First-principles data

Ca2MgMnSe4 [P2/m] was studied in r²SCAN, where its CV at 50 K equals 64.0 J/(mol K), its CV at 100 K equals 137.6 J/(mol K), its CV at 200 K equals 180.0 J/(mol K), its CV at 298 K equals 190.4 J/(mol K), its CV at 600 K equals 197.6 J/(mol K) and its CV at 1000 K equals 198.4 J/(mol K). ZnPtNi [Amm2] was studied in r²SCAN, where its hull distance equals 97 meV/atom, its E_coh per atom equals 4.26 eV/atom, its N(EF) equals 0.50 per eV per atom, its Sommerfeld constant without mass enhancement equals 3.54 mJ/(mol K²), its mass per unit volume equals 13.56 g cm⁻³ and its formation energy E_f calculated with spin–orbit coupling (SOC) equals -0.312 eV/atom. Pd2Ca2Si [C2/c] was studied in r²SCAN, where its hull distance equals 29 meV/atom, its E_coh per atom equals 4.21 eV/atom, its N(EF) equals 0.50 per eV per atom, its Sommerfeld constant without mass enhancement equals 5.90 mJ/(mol K²) and its mass per unit volume equals 5.12 g cm⁻³. Within r²SCAN, ordered Mg0.5Zn1.5Al [C2/c] is found to have a hull distance of 117 meV/atom, an E_coh per atom of 2.19 eV/atom, a N(EF) of 0.29 per eV per atom, a Sommerfeld constant without mass enhancement of 2.07 mJ/(mol K²) and a mass per unit volume of 4.72 g cm⁻³. Within r2SCAN+rVV10, AlMnAg2Te4 [I-4] is found to have a hull distance of 51 meV/atom, an E_coh per atom of 3.26 eV/atom, a N(EF) of 0.39 per eV per atom, a Sommerfeld constant without mass enhancement of 7.28 mJ/(mol K²), a mass per unit volume of 5.53 g cm⁻³ and a formation energy E_f calculated with spin–orbit coupling (SOC) of -0.306 eV/atom. Within r²SCAN, Ba2Sr6Ni [Fm-3m] is found to have a hull distance of 24 meV/atom, an E_coh per atom of 2.16 eV/atom, a N(EF) of 0.69 per eV per atom, a Sommerfeld constant without mass enhancement of 14.67 mJ/(mol K²) and a mass per unit volume of 3.05 g cm⁻³. Heusler SnRu2Zr was studied in PET-OMAD-S (machine-learned potential), where its lowest optical-branch frequency at the BZ center (negative for an imaginary mode) equals 184.7 cm^-1, its average linear CTE at 300 K equals 7.221 ppm/°C, its Grüneisen parameter at 300 K equals 1.792, its heat capacity at constant pressure (300 K) equals 94.68 J/(mol K) and its entropy at 298.15 K equals 121.20 J/(mol K). Within r2SCAN+rVV10, Bi2Ca4Te [I-42d] is found to have a vibrational entropy S_vib at T = 50 K of 46.2 J/(mol K), a vibrational entropy S_vib at T = 100 K of 121.1 J/(mol K), a vibrational entropy S_vib at T = 200 K of 226.1 J/(mol K), a vibrational entropy S_vib at T = 298 K of 291.9 J/(mol K), a vibrational entropy S_vib at T = 600 K of 412.3 J/(mol K) and a vibrational entropy S_vib at T = 1000 K of 501.2 J/(mol K). Within r2SCAN+rVV10, InSbSe2 [R-3m] is found to have a CV at 50 K of 60.8 J/(mol K), a CV at 100 K of 86.8 J/(mol K), a CV at 200 K of 96.4 J/(mol K), a CV at 298 K of 98.0 J/(mol K), a CV at 600 K of 99.2 J/(mol K) and a CV at 1000 K of 99.6 J/(mol K). HfMoSi [Ima2] was studied in PBEsol+DMFT, where its electronic specific-heat coefficient γ equals 3.438 mJ/(mol K²). ScZnGa2 [Cmcm] was studied in r²SCAN, where its hull distance equals 69 meV/atom, its E_coh per atom equals 3.23 eV/atom, its N(EF) equals 0.41 per eV per atom, its Sommerfeld constant without mass enhancement equals 3.88 mJ/(mol K²) and its mass per unit volume equals 6.08 g cm⁻³. Pd2BaGeSe4 [I-42m] was studied in r2SCAN+rVV10, where its hull distance equals 118 meV/atom, its E_coh per atom equals 4.06 eV/atom, its N(EF) equals 0.20 per eV per atom, its Sommerfeld constant without mass enhancement equals 3.84 mJ/(mol K²) and its mass per unit volume equals 6.34 g cm⁻³.